monoclinic PuH2Cl6 in C2/c, monoclinic by r²SCAN+rVV10 → effective density of valence states at 300 K 5.7e+20 per cm³, distance to the next valence band of its spin 0.00 eV, distance to the valence top of the other spin 0.34 eV
monoclinic Ca3Cr2O8 in C2, monoclinic by r²SCAN+U → effective density of valence states at 300 K 4.9e+20 per cm³, distance to the next valence band of its spin 0.10 eV, distance to the valence top of the other spin 2.12 eV
MgNiMnO(PO4)2 in Pnma by r²SCAN+U → effective density of valence states at 300 K 4.1e+20 per cm³, distance to the next valence band of its spin 0.00 eV, distance to the valence top of the other spin 0.13 eV
rhombohedral CaNi3(CO3)4 in R32, rhombohedral by r²SCAN+U → effective density of valence states at 300 K 7.9e+19 per cm³, distance to the next valence band of its spin 0.09 eV, distance to the valence top of the other spin 0.21 eV
orthorhombic Na2PuBr6 in Pnnm, orthorhombic by r²SCAN+rVV10 → effective density of valence states at 300 K 1.3e+20 per cm³, distance to the next valence band of its spin 0.00 eV, distance to the valence top of the other spin 0.28 eV
Rb2NaCrOF5 in Fmm2 by r²SCAN+U → effective density of valence states at 300 K 4.2e+20 per cm³, distance to the next valence band of its spin 1.33 eV, distance to the valence top of the other spin 1.76 eV
trigonal Ra3Gd2MoO9 in P-3m1, trigonal by r2SCAN meta-GGA → effective density of valence states at 300 K 4.4e+19 per cm³, distance to the next valence band of its spin 0.00 eV, distance to the valence top of the other spin 0.43 eV
rhombohedral BaPuCl6 in R-3, rhombohedral by r²SCAN+rVV10 → effective density of valence states at 300 K 4e+20 per cm³, distance to the next valence band of its spin 0.15 eV, distance to the valence top of the other spin 0.67 eV
monoclinic Ag6CuF8 in C2/m, monoclinic by r2SCAN meta-GGA → effective density of valence states at 300 K 1.1e+21 per cm³, distance to the next valence band of its spin 0.31 eV, distance to the valence top of the other spin 0.36 eV
monoclinic K2Cr2TiSe6 in C2/m, monoclinic by r²SCAN+rVV10 → effective density of valence states at 300 K 4.4e+19 per cm³, distance to the next valence band of its spin 0.00 eV, distance to the valence top of the other spin 0.07 eV
tetragonal NiCoCrO4 in P41, tetragonal by r²SCAN+U → effective density of valence states at 300 K 4.5e+20 per cm³, distance to the next valence band of its spin 0.00 eV, distance to the valence top of the other spin 0.65 eV
rhombohedral La6CmO12 in R-3, rhombohedral by r2SCAN meta-GGA → effective density of valence states at 300 K 1.3e+21 per cm³, distance to the next valence band of its spin 0.00 eV, distance to the valence top of the other spin 0.03 eV
trigonal LiNpBe2H8 in P-3m1, trigonal by r2SCAN meta-GGA → effective density of valence states at 300 K 3e+21 per cm³, distance to the next valence band of its spin 0.00 eV, distance to the valence top of the other spin 2.29 eV
rhombohedral NpAm6O12 in R-3, rhombohedral by r2SCAN meta-GGA → effective density of valence states at 300 K 5.6e+20 per cm³, distance to the next valence band of its spin 0.02 eV, distance to the valence top of the other spin 2.85 eV
Y3CoO6 in Cmc21 by r²SCAN+U → effective density of valence states at 300 K 1.1e+20 per cm³, distance to the next valence band of its spin 0.00 eV, distance to the valence top of the other spin 0.18 eV
ZnV3O8 in Iba2 by r²SCAN+U → effective density of valence states at 300 K 5.7e+20 per cm³, distance to the next valence band of its spin 0.01 eV, distance to the valence top of the other spin 1.36 eV
triclinic Fr2Cu3NiF10 in P-1, triclinic by r²SCAN+U → effective density of valence states at 300 K 5.5e+20 per cm³, distance to the next valence band of its spin 0.41 eV, distance to the valence top of the other spin 0.52 eV
NaLi2PdF8 in P2/m by r2SCAN meta-GGA → effective density of valence states at 300 K 5.9e+20 per cm³, distance to the next valence band of its spin 0.29 eV, distance to the valence top of the other spin 0.00 eV
monoclinic Rb2(O2)F2 in P21/c, monoclinic by r2SCAN meta-GGA → effective density of valence states at 300 K 1.9e+21 per cm³, distance to the next valence band of its spin 0.00 eV, distance to the valence top of the other spin 0.00 eV
orthorhombic Rb2KTiCl6 in Immm, orthorhombic by r²SCAN+U+rVV10 → effective density of valence states at 300 K 1.3e+20 per cm³, distance to the next valence band of its spin 1.81 eV, distance to the valence top of the other spin 1.83 eV
cubic Rb2MgVF6 in Fm-3m, cubic by r²SCAN+U → effective density of valence states at 300 K 3.5e+21 per cm³, distance to the next valence band of its spin 0.00 eV
triclinic KTiBr3 in P1, triclinic by r²SCAN+U+rVV10 → effective density of valence states at 300 K 1.2e+21 per cm³, distance to the next valence band of its spin 0.00 eV, distance to the valence top of the other spin 0.00 eV
tetragonal Li2PaUN4 in I-4m2, tetragonal by r2SCAN meta-GGA → effective density of valence states at 300 K 8.6e+19 per cm³, distance to the next valence band of its spin 2.03 eV, distance to the valence top of the other spin 1.12 eV
monoclinic Tl4PuSe4 in C2/m, monoclinic by r²SCAN+rVV10 → effective density of valence states at 300 K 1.4e+19 per cm³, distance to the next valence band of its spin 0.16 eV, distance to the valence top of the other spin 0.15 eV
tetragonal TbPaMoO6 in P42nm, tetragonal by r2SCAN meta-GGA → effective density of valence states at 300 K 3.3e+20 per cm³, distance to the next valence band of its spin 0.00 eV, distance to the valence top of the other spin 2.30 eV
orthorhombic K2EuF6 in Immm, orthorhombic by r2SCAN meta-GGA → effective density of valence states at 300 K 9.5e+20 per cm³, distance to the next valence band of its spin 0.00 eV, distance to the valence top of the other spin 0.16 eV
Sr2GdTaO6 in P21/c by r2SCAN meta-GGA → effective density of valence states at 300 K 1.3e+20 per cm³, distance to the next valence band of its spin 0.00 eV, distance to the valence top of the other spin 0.23 eV
SnClF3 in R-3 by r²SCAN+rVV10 → effective density of valence states at 300 K 2.2e+21 per cm³, distance to the next valence band 0.10 eV
rhombohedral Na3In3OsO8 in R-3m, rhombohedral by r2SCAN meta-GGA → effective density of valence states at 300 K 4.9e+20 per cm³, distance to the next valence band of its spin 2.72 eV, distance to the valence top of the other spin 0.59 eV
trigonal CsFe3(SeO3)2F6 in P-3m1, trigonal by r²SCAN+U → effective density of valence states at 300 K 8.6e+19 per cm³, distance to the next valence band of its spin 0.01 eV, distance to the valence top of the other spin 0.18 eV
monoclinic RbCr3O5 in C2/m, monoclinic by r²SCAN+U → effective density of valence states at 300 K 1.8e+20 per cm³, distance to the next valence band of its spin 0.01 eV, distance to the valence top of the other spin 0.05 eV
cubic CeMn3Cr4O12 in Im-3, cubic by r²SCAN+U → effective density of valence states at 300 K 5e+20 per cm³, distance to the next valence band of its spin 2.49 eV, distance to the valence top of the other spin 0.95 eV